Simulation summary

We ran r2SCAN meta-GGA on NaTa3O8 (space group Ibam) and found that its shear modulus is 87.8 GPa, its Young's modulus is 232 GPa, its Poisson ratio is 0.32, its density is 8.70 g/cm³, its hydrostatic bulk modulus is 213 GPa and its universal anisotropy index is 1.2. We ran r2SCAN meta-GGA on orthorhombic ThNbC2 (space group #62) and found that its mean Bader charge (Th) is 2.02 e, its mean Bader charge (Nb) is 1.71 e and its mean Bader charge (C) is -1.87 e. When monoclinic Hf3C2O (space group #12) is calculated with r2SCAN, from the optical spectrum, the plasma energy of the free electrons is 5.18 eV. We ran r2SCAN+rVV10 on GeSiTe3 (space group P-31m) (remark: without LO-TO splitting) and found that its highest zone-center phonon frequency is 472 cm⁻¹. When tetragonal BaCdPF (space group #129) is calculated with r2SCAN meta-GGA, the density is 5.53 g/cm³, the energy above competing phases is -8 meV/atom and the cohesive energy is 3.89 eV/atom. When monoclinic Rb2PaPu2Se6 (space group #12) is calculated with r2SCAN+rVV10, the largest spin moment within a sphere is 4.83 μB. When monoclinic La6P5S(010) (space group #12) (18.9 Å film) is calculated with DFT (PBEsol), the work function is 3.1 eV. When monoclinic Sn3Se4(001) (space group #12) (12.4 Å film) is calculated with HSE06 hybrid DFT (remark: doubtful: it includes the strain energy of another functional's geometry), the surface energy is 0.3 J/m². We ran r2SCAN with HSE06 band edges on a N-for-O substitution in 1:2 ordered perovskite Ba3MgNb2O9 (site 3e at 0.5 0 0, in the growth that favours it most) and found that its formation energy with Fermi level in mid gap is 1.70 eV. When MgZnS2 (space group Cm) is calculated with r2SCAN meta-GGA, the refractive indices for light polarised (at θ = 9° from z and φ = 0° from x) is 2.111, the refractive indices for light polarised (at θ = 81° from z and φ = 180° from x) is 2.127 and the refractive indices for light polarised (along b) is 2.139. We ran HSE06 hybrid DFT on monoclinic In2CuAg (space group #6) and found that its lowest optical phonon at the zone centre (negative if imaginary) is 44.39 cm⁻¹. We ran r2SCAN+rVV10 on Cs6In5AlF18 (space group P-3m1) and found that its net magnetic moment is 0.0 μB per atom.